DFT results

| crystal | symmetry | method | net magnetic moment μ [Bohr magnetons per atom] |
|---|---|---|---|
| TiTa<sub>3</sub> | Amm2, #38 | r²SCAN | 0.0 |